DFT results

F6 Fe1 Na2 [P-31m, No. 162] by r2SCAN+U → conventional cell volume (9 atoms) 113.0 Å³
Be5 S1 Te4 [C2, No. 5] by r2SCAN+rVV10 → cell volume 823.2 Å³, number of atoms in the cell 40, volume per atom 20.58 Å³
NbRuIrCo [Pmmm] by DFT-PBEsol → conventional cell volume (Z = 1) 54.19 Å³
Rh1 V1 [P2/m, No. 10] by PET-OMat-S (machine-learned potential) → cell volume V 82.09 Å³, number of formula units Z 3
CoCrMoO4 [Imma] by r2SCAN+U → unit cell volume (Z = 4) 314.2 Å³
O6 Ti1 Y3 [R3, No. 146] by HSEsol → unit cell volume (hexagonal axes) 390.7 Å³, number of atoms in the cell 30, volume per atom 13.02 Å³
As2 Ca2 S1 Sr2 [I4/mmm, No. 139] by DFT-PBEsol → conventional cell volume 411.8 Å³, number of formula units Z 2
Au1 Hf1 [P4/nmm, No. 129] by HISS → unit cell volume 77.23 Å³, number of formula units Z 2
Al4 Co2 Mn1 [R-3m, No. 166] by PET-OMat-S (machine-learned potential) → cell volume V (hexagonal axes) 282.6 Å³, number of atoms in the cell 21
Li2CrCl4 [Cmmm] by r2SCAN+U → cell volume V 278.9 Å³, number of atoms in the cell 14
Ca2 P1 [Pnnm, No. 58] by DFT-PBEsol → cell volume 186.8 Å³, number of formula units Z 2, volume per atom 31.13 Å³
Al4 Cu1 Zn1 [I4_1/amd, No. 141] by DFT (LDA) → unit cell volume (Z = 4) 383.7 Å³